First-principles data

NiTa2O6 (P42/mnm) / BLYP (remark: in its own antiferromagnetic order) / total spin moment per formula unit 0.00 μB
Sr4Bi2O (I4/mmm) / r2SCAN+rVV10 / total magnetic moment per formula unit 0.00 μB
CoPdO2 (P63/mmc) / DFT-r2SCAN (remark: the magnetic order is undecided) / total spin moment 0.09 μB per formula unit
La4FeSb9 (C2/m) / DFT-PBE / magnetic moment per formula unit 0.00 μB
CrPt4Pd (Pmmm) / DFT-r2SCAN (remark: other calculations of this phase find no net moment) / total magnetization 2.09 μB per formula unit
KYTi2O6 (Pmc21) / r2SCAN+U / magnetic moment 0.00 μB/formula unit
TiNb3O6 (R-3) / r2SCAN+rVV10 / net magnetic moment 0.00 μB/formula unit
Sr3Ru2O7 (I4/mmm) / DFT-PBE / net magnetic moment 3.70 μB/formula unit